BaGd2Se4 [Pnma], at 600 K by r²SCAN+rVV10 → lattice thermal conductivity κL 1.1 W/m·K, κL (isotopically pure) 1.2 W/m·K, κL at 100 nm grain size 0.97 W/m·K, thermal diffusivity α (lattice only) 0.81 mm²/s, volumetric heat capacity at constant volume 1.41 MJ/(m³ K), heat-capacity-weighted anharmonic phonon linewidth as a percentage of frequency 3.0
Bi/GaAs (100) Schottky junction by r2SCAN → interfacial energy 0.686 J/m2
Pb0.743Ge0.257Te [Fm-3m], random alloy by r²SCAN+rVV10 (remark: The cell didn't keep the structure that is given, since the atoms of one kind of site moved 0.10 Å together, so its values are those of a distorted form) → cell volume per atom 33 Å^3/atom
CoSi (110) with a Cu (001) overlayer by r²SCAN+rVV10 → interfacial cleavage energy 3.18 J/m2, work of adhesion (limited to the metal's work of cohesion) 3.18 J/m2, contact angle 55 deg, metal–substrate distance 1.47 Å
monoclinic Yb6Cl13 [C2/c] by r2SCAN → Fermi-level DOS projected onto Yb 5d orbitals (per eV per Yb atom) 0.009, Fermi-level DOS projected onto Yb 4f orbitals (per eV per Yb atom) 3.39, Fermi-level DOS projected onto Cl 3p orbitals (per eV per Cl atom) 0.013
RhIn2 [Cmc21], +1.5% uniaxial strain along [001] by MACE-MPA-0 (machine-learned potential) → lowest zone-centre optic mode frequency (negative when imaginary) 33.94 cm⁻¹
tetragonal Ru5Al4Ge [P4/mmm] by r2SCAN → DOS at the Fermi level 0.68 per eV per atom
orthorhombic Sc3Au4Ga4 [Immm] by r2SCAN → density of states at the Fermi level with spin-orbit coupling 0.42 per eV per atom
rhombohedral Ca2MgCu3 [R-3m] by r2SCAN → ratio of absorption cross-section to particle volume for a small sphere suspended in water at wavelengths of 400 to 700 nm 39 μm²/μm³, ratio of absorption cross-section to particle volume for a small sphere suspended in water at wavelengths of 700 to 1350 nm 2.4 μm²/μm³
hexagonal CaPdCu4 [P-6m2] by r2SCAN → net magnetic moment μ 0.0 μB per atom
rhombohedral Ba2MnTiO6 [R-3m] by HSE06 → size of the largest magnetic moment inside any manganese atomic sphere 2.67 μB
tetragonal Hf4NbC5 [I4/m] by r2SCAN → cell volume per atom 12 Å^3/atom
Rb4SSe [P4/mmm], -0.5% biaxial strain in the (001) plane by HSE03+SOC → computed bandgap energy 2.5 eV
SrMgAu4Sn2 [R-3m] by r2SCAN → nearest-neighbour Au–Sn distance 2.78 Å, nearest-neighbour Mg–Au distance 2.78 Å, nearest-neighbour Sr–Au distance 3.31 Å
tetragonal Ni8Sn [I4/mmm] by r2SCAN → density of states at the Fermi level with spin-orbit coupling 1.02 per eV per atom
Zr5Au3 [P4/mmm] by HSE06 → computed bandgap energy 0.0 eV
rhombohedral B6TeO12 [R-3] by HSE06 → computed smallest direct gap 5.85 eV
Cu2ZrTeSe2 [C2/m] by r2SCAN → electric field gradient Vzz at Zr -5.65 ×10²¹ V/m², electric field gradient asymmetry η at the zirconium nucleus 0.05, Zr quadrupolar coupling constant CQ (absolute value) 24.0 MHz, Zr NQR frequency ν_NQR (highest line) 7.21 MHz, electric field gradient Vzz at Te 15.9 ×10²¹ V/m², electric field gradient asymmetry η at the tellurium nucleus 0.52
Mg5Au3 [P63/mcm] by r2SCAN → DOS at the Fermi level 0.36 per eV per atom
hexagonal Cu2Sn3 [P63/mmc], (0001) face, 12.6 Å thin film by r2SCAN → N(E) within ~0.2 eV of EF 0.475 states/eV per atom
monoclinic C8H6BrNS2 [P21] by r²SCAN+rVV10 → elastic stiffness C44 1.8 GPa, elastic stiffness C55 7.8 GPa, elastic stiffness C66 6.1 GPa, elastic stiffness C15 -2.4 GPa, elastic stiffness C25 2.0 GPa, elastic stiffness C35 1.1 GPa
Ni3Co2 [Cmmm] by HSE06 → N(E) within ~0.2 eV of EF 0.287 states/eV per atom, DOS spin polarization near EF -25.18 %, maximum spin magnetic moment on a single atom 2.152 μB
MgGeN2 [I-42d], Ge on Mg's site by r²SCAN with HSE06 band edges → unpaired electron count at charge +2 0.00, unpaired electron count at charge +1 1, unpaired electron count at charge 0 0.00
γ-tungsten trioxide, valence-band holes by r²SCAN + spin-orbit coupling → maximum PF/τ at 300 K 21 ×10¹⁰ W/(m K² s), maximum PF/τ at 600 K 50 ×10¹⁰ W/(m K² s), maximum PF/τ at 900 K 66 ×10¹⁰ W/(m K² s)